Calculated properties

Within HSE06, Ag₃ZrSe₄ (Fmm2) is found to have a volume of the unit cell (32 atoms) of 889.3 Å³.
Within r2SCAN, CsCuHfTe₃ (Cmcm) is found to have a cell volume V of 783.4 Å³ and a number of atoms in the cell of 24.
LiCuSi₄P₆ (Cm) was studied in r2SCAN, where its unit cell volume equals 439.5 Å³ and its number of atoms in the cell equals 24.
Within HSEsol, α-MoSi2 (I4/mmm) is found to have a cell volume V (6 atoms) of 78.30 Å³.
ZrSe₂ (zirconium diselenide) (Fd-3m) was studied in PBEsol, where its cell volume equals 1197 Å³ and its number of formula units Z equals 16.
Within PBE, KZr2N3 (I4/mmm) is found to have a volume of the unit cell (12 atoms) of 191.3 Å³.
Within HSEsol, Pt₅Li (P4/mmm) is found to have a unit cell volume (Z = 1) of 85.24 Å³.
HfNbC₂ (Pmmn) was studied in r2SCAN, where its unit cell volume equals 94.58 Å³ and its number of atoms in the cell equals 8.
ZnUO₄ (zinc uranate) (R-3m) was studied in r2SCAN+D4, where its cell volume (hexagonal axes, Z = 3) equals 207.9 Å³.
TiMn6Al5 (Immm) was studied in r2SCAN, where its unit cell volume (Z = 2) equals 341.8 Å³.
Within r2SCAN, TiNbCu₂Si₄ (P4mm) is found to have a unit-cell volume (8 atoms) of 110.2 Å³.
Within r2SCAN, Ho₂Pd₃Al₉ (Cmcm) is found to have a conventional cell volume (56 atoms) of 940.8 Å³ and a volume per atom of 16.80 Å³.
CoN₂F₂ (P-3m1) was studied in r2SCAN+rVV10, where its conventional cell volume (Z = 1) equals 67.90 Å³ and its volume per atom equals 13.58 Å³.
Within r2SCAN, Sr₂GeO₄ (strontium orthogermanate) (P2₁/m) is found to have a volume of the conventional unit cell of 220.2 Å³ and a number of atoms in the cell of 14.
Within PBEsol, MgCdS2 (R3m) is found to have a conventional cell volume (hexagonal axes) of 283.8 Å³ and a number of formula units Z of 3.
Within PBEsol, NaNbO₃ (sodium niobate) (R3m) is found to have a volume of the unit cell (hexagonal axes, 15 atoms) of 185.2 Å³.
Rb2Na2BaP2 (R-3m) was studied in r2SCAN, where its unit cell volume (hexagonal axes, 21 atoms) equals 650.8 Å³ and its volume per atom equals 30.99 Å³.
Within optB86b-vdW, SbS (C2/m) is found to have a cell volume (Z = 4) of 209.4 Å³ and a volume per atom of 26.18 Å³.
Cu2MnN2 (P-3m1) was studied in SevenNet-l3i5 (machine-learned potential) (remark: doubtful: it relaxed to a cell whose proportions differ from the given one's by over 8%), where its conventional cell volume (5 atoms) equals 49.36 Å³ and its volume per atom equals 9.873 Å³.
Mg₄Ru₂AlIn (C2/m) was studied in PET-OMat-S (machine-learned potential), where its unit cell volume equals 600.2 Å³ and its number of formula units Z equals 4.
GePbCSn (P3m1) was studied in PBE, where its cell volume equals 92.57 Å³ and its number of atoms in the cell equals 4.
Within PBE, rhombohedral K2Sn2O3 (R-3m) is found to have a unit-cell volume (hexagonal axes) of 471.6 Å³ and a number of formula units Z of 3.
Mn₅Co₆Ga (P-3m1) was studied in r2SCAN, where its volume of the conventional unit cell (Z = 1) equals 139.7 Å³.
Within HISS, Ag2Zn2In2TeSe5 (P1) is found to have a conventional cell volume (12 atoms) of 323.8 Å³.